Computed values

W2NbC3 [No. 187]; r2SCAN meta-GGA; conventional cell volume 64.59 Å³; number of atoms in the cell 6; volume per atom 10.77 Å³
CoMnS3 [No. 2]; r2SCAN meta-GGA; conventional cell volume 164.6 Å³; number of formula units Z 2
Nb8Ir [I4/mmm]; PET-OMAD-S (machine-learned potential); cell volume V (Z = 2) 308.1 Å³
MgBe2Se3 [No. 36]; r²SCAN+rVV10; unit cell volume 474.2 Å³; number of formula units Z 4; volume per atom 19.76 Å³
In2GaAl3P6 [No. 115]; r²SCAN+SOC; unit cell volume 265.1 Å³; number of formula units Z 1; volume per atom 22.09 Å³
Ca2FeMoO6 [No. 123]; PET-OMat-S (machine-learned potential); unit cell volume 122.8 Å³; number of formula units Z 1; volume per atom 12.28 Å³
Ga2Ge2O7 [No. 14]; r²SCAN+rVV10; cell volume V (22 atoms) 260.9 Å³
In2PSb [No. 12]; DFT (PBEsol); volume of the unit cell 190.3 Å³; number of formula units Z 2
Rb2Pd3S4 [No. 69]; DFT (PBE); volume of the conventional unit cell (36 atoms) 938.9 Å³
Y6IrRhO14 [No. 5]; DFT (PBEsol); cell volume (Z = 2) 556.8 Å³
BaGa2Te4 [No. 66]; BEEF-vdW; unit cell volume 1047 Å³; number of atoms in the cell 28; volume per atom 37.39 Å³
CoGeNS2 [No. 7]; r²SCAN+rVV10; conventional cell volume (Z = 16) 1339 Å³
Sn4CdSe2Te3 [No. 160]; r2SCAN meta-GGA; unit cell volume (hexagonal axes, 30 atoms) 888.1 Å³
Ta6In5 [No. 194]; SevenNet-0 (machine-learned potential); cell volume (Z = 2) 451.2 Å³
lithium trihydrogen selenite (Li(H2SeO3)(HSeO3)) [No. 7]; HSE06 hybrid DFT; conventional cell volume (Z = 2) 277.0 Å³
SnGeSe2 [No. 160]; vdW-DF-cx; cell volume (hexagonal axes) 291.6 Å³; number of atoms in the cell 12
Mo2Mn2VCo [No. 12]; r2SCAN meta-GGA; volume of the unit cell (Z = 2) 149.5 Å³
ZrNbSe4 [No. 10]; r²SCAN+rVV10; volume of the conventional unit cell 141.8 Å³; number of atoms in the cell 6; volume per atom 23.63 Å³
Cu4SnTe4 [No. 2]; r²SCAN+rVV10; unit cell volume (Z = 8) 1767 Å³
YTaGa [No. 129]; BEEF-vdW; cell volume V 131.7 Å³; number of formula units Z 2; volume per atom 21.95 Å³
LiP2VS6 [No. 13]; r²SCAN+D3(BJ) (remark: not the ground state); volume of the unit cell (Z = 2) 388.9 Å³
Ba3CaSn2O9 [No. 164]; r2SCAN meta-GGA; unit cell volume (Z = 1) 229.1 Å³
RaOs2O6 [No. 19]; r2SCAN meta-GGA; volume of the conventional unit cell (36 atoms) 497.9 Å³; volume per atom 13.83 Å³
Tb2Au2Zn15 [No. 166]; r2SCAN meta-GGA; volume of the unit cell (hexagonal axes) 904.6 Å³; number of formula units Z 3; volume per atom 15.87 Å³